With DFT-HSE06, we obtain for ordered Rb₀.₅Na₀.₅CoCl₄ (space group #1) a max. abs. magnetic moment per Co atom (within atomic spheres) of 2.93 μB and a max. abs. magnetic moment per Cl atom (within atomic spheres) of 0.18 μB.

With DFT-HSE06, we obtain for Sr₃RuN₃ (space group #176) a max. abs. magnetic moment per Ru atom (within atomic spheres) of 0.76 μB and a max. abs. magnetic moment per N atom (within atomic spheres) of 0.19 μB.

Calculations on LiMn₂(PO₄)₂·2H₂O (space group #1) with DFT-HSE06 yield a max. abs. magnetic moment per Mn atom (within atomic spheres) of 4.25 μB.

With DFT-HSE06, we obtain for Sc₂InIrO₈ (space group #65) a max. abs. magnetic moment per Ir atom (within atomic spheres) of 0.81 μB and a max. abs. magnetic moment per O atom (within atomic spheres) of 0.23 μB.

Calculations on BaNb(PO4)2 (space group C2/m) with DFT-HSE06 yield a max. abs. magnetic moment per Nb atom (within atomic spheres) of 0.47 μB.

With DFT-HSE06, we obtain for NiFe(PO₄)₂ (space group #146) a max. abs. magnetic moment per Fe atom (within atomic spheres) of 4.04 μB, a max. abs. magnetic moment per Ni atom (within atomic spheres) of 1.77 μB and a max. abs. magnetic moment per O atom (within atomic spheres) of 0.36 μB.

With DFT-HSE06, we obtain for Cr₃O₄ (space group #141) a max. abs. magnetic moment per Cr atom (within atomic spheres) of 3.05 μB.

With DFT-HSE06, we obtain for CaMg2Rh3O8 (space group R3m) a max. abs. magnetic moment per Rh atom (within atomic spheres) of 0.19 μB.

With DFT-HSE06, we obtain for Ce₃TaO₆Br₃ (space group #176) a max. abs. magnetic moment per Ce atom (within atomic spheres) of 0.65 μB.

Calculations on Cs2Ni3CoF12 (space group C2/m) with DFT-HSE06 yield a max. abs. magnetic moment per Co atom (within atomic spheres) of 3.21 μB and a max. abs. magnetic moment per Ni atom (within atomic spheres) of 1.52 μB.

Calculations on Sr₄CuMn₂O₉ (space group #1) with DFT-HSE06 yield a max. abs. magnetic moment per Mn atom (within atomic spheres) of 2.57 μB and a max. abs. magnetic moment per Cu atom (within atomic spheres) of 0.69 μB.

With DFT-HSE06, we obtain for Li4FeTeO6 (space group C2) a max. abs. magnetic moment per Fe atom (within atomic spheres) of 3.46 μB.